With r²SCAN with spin–orbit coupling, we obtain for holes in Ca6Te5Se (space group C2/m) a Seebeck coefficient at 900 K (doping 1e+18 per cm³) of 603 μV/K, a Seebeck coefficient at 900 K (doping 1e+19 per cm³) of 406 μV/K, a Seebeck coefficient at 900 K (doping 1e+20 per cm³) of 216 μV/K and a Seebeck coefficient at 900 K (doping 1e+21 per cm³) of 73 μV/K.

With DFT-r2SCAN, we obtain for Sc3Ru4Sn (space group R-3m) an elastic constant (C11) of 258 GPa, an elastic constant (C12) of 121 GPa, an elastic constant (C13) of 119 GPa, an elastic constant (C33) of 259 GPa, an elastic constant (C44) of 79.6 GPa and an elastic constant (C14) of 8.0 GPa.

With DFT-r2SCAN, we obtain for BaPtSi3(103) surface (space group I4mm) a surface energy of 0.89 J/m2.

Calculations on Pm-3m Ti3AlN(110) on I-42d ZnSnAs2(110) with r²SCAN+rVV10 (remark: this method failed a lab check: work of separation) yield a work of separation of 3.33 J/m².